Simulation summary

tetragonal Ba2CuZn3Ga4 [P-4m2] was studied in r2SCAN, where its reflectivity for light of wavelength 450 nm equals 51 %, its reflectivity for light of wavelength 550 nm equals 53 %, its reflectivity for light of wavelength 633 nm equals 59 % and its reflectivity for light of wavelength 650 nm equals 61 %.
Within r2SCAN, tetragonal Ni7ZnSb2As2 [I4/mmm] is found to have a reflectivity for light of wavelength 450 nm of 57 %, a reflectivity for light of wavelength 550 nm of 61 %, a reflectivity for light of wavelength 633 nm of 64 % and a reflectivity for light of wavelength 650 nm of 66 %.
tetragonal CaLaPt [P4/mmm] was studied in r2SCAN, where its reflectivity for light of wavelength 450 nm equals 35 %, its reflectivity for light of wavelength 550 nm equals 64 %, its reflectivity for light of wavelength 633 nm equals 62 % and its reflectivity for light of wavelength 650 nm equals 62 %.
Within r2SCAN, monoclinic Ca4PdCu [C2/c] is found to have a reflectivity for light of wavelength 450 nm of 47 %, a reflectivity for light of wavelength 550 nm of 71 %, a reflectivity for light of wavelength 633 nm of 73 % and a reflectivity for light of wavelength 650 nm of 73 %.
Within r2SCAN, orthorhombic Sc4GaO [Cmcm] is found to have a reflectivity for light of wavelength 450 nm of 48 %, a reflectivity for light of wavelength 550 nm of 50 %, a reflectivity for light of wavelength 633 nm of 53 % and a reflectivity for light of wavelength 650 nm of 53 %.
Within r2SCAN, orthorhombic Y2ScRu [Pnma] is found to have a reflectivity for light of wavelength 450 nm of 53 %, a reflectivity for light of wavelength 550 nm of 51 %, a reflectivity for light of wavelength 633 nm of 51 % and a reflectivity for light of wavelength 650 nm of 51 %.
Within r2SCAN, BaNi4Sb2 [R-3m] is found to have a reflectivity for light of wavelength 450 nm of 38 %, a reflectivity for light of wavelength 550 nm of 41 %, a reflectivity for light of wavelength 633 nm of 53 % and a reflectivity for light of wavelength 650 nm of 54 %.
Within r2SCAN, orthorhombic CaMg2Ga10 [Fmmm] is found to have a reflectivity for light of wavelength 450 nm of 80 %, a reflectivity for light of wavelength 550 nm of 79 %, a reflectivity for light of wavelength 633 nm of 79 % and a reflectivity for light of wavelength 650 nm of 79 %.
YMgRu [P-62m] was studied in r2SCAN, where its reflectivity for light of wavelength 450 nm equals 64 %, its reflectivity for light of wavelength 550 nm equals 62 %, its reflectivity for light of wavelength 633 nm equals 62 % and its reflectivity for light of wavelength 650 nm equals 61 %.
Within r2SCAN, tetragonal SrRh2Ge2 [I4/mmm] is found to have a reflectivity for light of wavelength 450 nm of 45 %, a reflectivity for light of wavelength 550 nm of 42 %, a reflectivity for light of wavelength 633 nm of 47 % and a reflectivity for light of wavelength 650 nm of 48 %.
Within r2SCAN, tetragonal Na2PdH2 [I4/mmm] is found to have a reflectivity for light of wavelength 450 nm of 40 %, a reflectivity for light of wavelength 550 nm of 44 %, a reflectivity for light of wavelength 633 nm of 47 % and a reflectivity for light of wavelength 650 nm of 46 %.
L12 zirconium trialuminide [Pm-3m] was studied in r2SCAN, where its reflectivity for light of wavelength 450 nm equals 49 %, its reflectivity for light of wavelength 550 nm equals 44 %, its reflectivity for light of wavelength 633 nm equals 46 % and its reflectivity for light of wavelength 650 nm equals 47 %.